Calculated properties

[r2SCAN+rVV10] Fm-3m GdSb(100) on R-3m MgCN2(01-12), fit 2 (remark: this method failed a lab check: work of separation): W_sep = 0.520 J m⁻²
[r2SCAN+rVV10] P63/mmc Mg(0001) on Fd-3m NdPt2(110), fit 2: W_sep = 2.76 J m⁻², minimum distance across the interface d_min = 2.55 angstrom, work function of Mg minus that of NdPt2 = 0.244 eV
[r2SCAN+rVV10] Fm-3m CoSi2(110) on P63/mmc Mo2GaC(0001): W_sep = 4.76 J m⁻², minimum distance across the interface d_min = 2.29 angstrom, work function of CoSi2 minus that of Mo2GaC = 0.28 eV
[r2SCAN+rVV10] Tl(0001)/Ti2N(111) (anti-rutile type) interface: W_sep = 1.44 J m⁻², work of adhesion (capped at twice the metal surface energy) = 0.938 J m⁻², angle of contact = 0 deg, interfacial distance = 2.50 angstrom
[r2SCAN+rVV10] film of rhombohedral Bi(0001) on trigonal PtSe2(0001): W_sep = 0.36 J m⁻², minimum distance across the interface d_min = 3.21 angstrom, work function of Bi minus that of PtSe2 = -0.89 eV
[r2SCAN+rVV10] film of cubic Pt(110) on cubic TiW(111) [bcc (111)], lattice match 4: W_sep = 7.51 J m⁻², minimum distance across the interface d_min = 2.52 angstrom, work function of Pt minus that of TiW = 2.10 eV
[r2SCAN+rVV10] RuAl(110)/ZrO2(100) (polar orthorhombic hafnia structure) interface (remark: this method failed a lab check: a work of adhesion's change between two substrates): W_sep = 1.74 J m⁻², work of adhesion (capped at twice the metal surface energy) = 1.74 J m⁻², angle of contact = 111 deg
[r2SCAN+rVV10] film of cubic RbCl(100) on cubic HfO2(110): W_sep = 0.52 J m⁻², minimum distance across the interface d_min = 2.66 angstrom, interface dipole Δ = -1.06 eV